Q: What does r2SCAN+rVV10 with HSE06 band edges give for interstitial H in BaB2Se4 (space group Cc) (in the growth that favours it most) (remark: further charges may be stable)?
A: The charge-state +1 formation energy (EF at the VB maximum) is 0.44 eV and the charge-state -1 formation energy (EF at the VB maximum) is 2.47 eV.